Computed values

Task: estimate the DFT-HSE06 result for TlH$_4$Cl [C2/m, No. 12].
Answer: calculated least direct gap 3.82 eV, calculated band gap with spin-orbit coupling 3.41 eV and calculated least direct gap with spin-orbit coupling 3.41 eV

Q: What does DFT-PBEsol give for CaPbTe$_2$ [R$\bar{3}$m, No. 166]?
A: The lowest optical phonon at the zone centre (negative if imaginary) is 60.27 cm⁻¹, the mean electronic relative permittivity is 11.02, the mean lattice thermal conductivity at 300 K is 2.385 W/(m K), the lattice thermal conductivity along the c axis at 300 K is 2.431 W/(m K), the mean lattice thermal conductivity at 300 K with a single isotope of each element is 2.406 W/(m K) and the long-wavelength refractive index (mean over directions) is 3.319.

Task: estimate the TPSS result for paramontroseite VO2 [Pnma] (+1.8% shear strain between [001] and [100]).
Answer: net moment 0.33 μB/atom

Task: estimate the DFT-HSE06 result for Na4AuIBrCl [P2/m] (+1.6% uniaxial strain along [001], other dimensions held).
Answer: calculated smallest direct gap 2.865 eV

Task: estimate the HSE12s result for MoTa$_4$NbC$_6$ [P3m1, No. 156].
Answer: calculated band gap 0.00 eV

Task: estimate the DFT-r2SCAN result for LiPaNpO$_6$ [P$\bar{3}$1c, No. 163].
Answer: mean Bader basin volume (Li) 3.1 Å³, mean Bader basin volume (Pa) 15.9 Å³, mean Bader basin volume (Np) 13.8 Å³ and mean Bader basin volume (O) 14.2 Å³

Q: What does r²SCAN+rVV10 give for NdOCl (001) [P4/nmm] grown on CaGeN$_2$ (001) [I$\bar{4}$2d]?
A: The work of separation is 0.52 J/m², the shortest distance across is 2.75 Å and the interface dipole is 0.75 eV.

Task: estimate the r²SCAN and r²SCAN+rVV10 result for K$_2$PdSe$_2$ [Immm, No. 71].
Answer: highest polar longitudinal frequency 248 cm-1

Q: What does DFT-r2SCAN give for Rb$_2$CaZn$_2$O$_4$ [C2/m, No. 12]?
A: The electron mass (at 3° from c) is 0.43 m_e and the electron mass (across that direction) is 0.35 m_e.

Task: estimate the DFT-r2SCAN result for FePt$_6$Al [P4/mmm, No. 123].
Answer: elastic constant (C11) 342 GPa, elastic constant (C12) 204 GPa, elastic constant (C13) 202 GPa, elastic constant (C33) 345 GPa, elastic constant (C44) 115 GPa and elastic constant (C66) 119 GPa

Task: estimate the r²SCAN with HSE06 band edges result for O on N's site in CaCN2 [R-3m] (in the growth that favours it most) (remark: further charges may be stable).
Answer: formation energy with Fermi level at valence band top (charge +1) -0.10 eV, formation energy with Fermi level at valence band top (charge 0) 2.86 eV and formation energy with Fermi level at valence band top (charge -1) 5.84 eV

Q: What does mBEEF give for BaSnHgO$_2$Cl$_2$ [Cm, No. 8]?
A: The volume is 24.2 Å³/atom.

Q: What does DFT-HSE06 give for Ag$_2$Al$_2$SeS$_3$(110) surface [C2, No. 5] (terminated by Ag over S, from the bulk band edges)?
A: The surface electron affinity is 3.62 eV.

Q: What does DFT-r2SCAN give for BaNi$_2$Ga [P6$_3$/mmc, No. 194]?
A: The width of hyperbolic range is 0.02 eV and the mean interband ε2 from 800 to 2500 nm is 19.

Q: What does DFT-r2SCAN give for MgAu$_2$Zn$_6$ [C2/m, No. 12]?
A: The volume is 16.0 Å³/atom.

Task: estimate the DFT-r2SCAN result for a (110)-oriented film of Ru$_3$PtGeSi$_3$ (about 11 Å thick, with gallium in place of the outermost silicon).
Answer: density of states within about 0.2 eV of the Fermi level 0.330 states/eV per atom